Formula; Symmetry; Functional; Result
trigonal Ga3ScCu4O8; #164; MACE-MPA-0 (machine-learned potential); "volume of the conventional unit cell (16 atoms) 191.4 Å³; volume per atom 11.96 Å³"
monoclinic NaSi5BO12; #4; r²SCAN+rVV10; volume of the conventional unit cell (Z = 2) 568.5 Å³
tetragonal SnTiSr3O7; #107; rigid-ion Morse (force field); "volume of the conventional unit cell 331.0 Å³; number of atoms in the cell 24"
cubic Ga4Sb3P; #215; DFT (PBEsol); "volume of the conventional unit cell 210.1 Å³; number of formula units Z 1"
Zn3Se2S; Cmc21; Stillinger-Weber (force field); "volume of the conventional unit cell (24 atoms) 525.1 Å³; volume per atom 21.88 Å³"
monoclinic GeSi6C; #6; MACE-MPA-0 (machine-learned potential); "volume of the conventional unit cell 143.2 Å³; number of atoms in the cell 8"
cubic Ni2CuO4; #227; CHGNet 0.3.0 (machine-learned potential); volume of the conventional unit cell (Z = 8) 557.8 Å³
orthorhombic ZnY2BaO5; #62; r2SCAN meta-GGA; "volume of the conventional unit cell 497.9 Å³; number of atoms in the cell 36"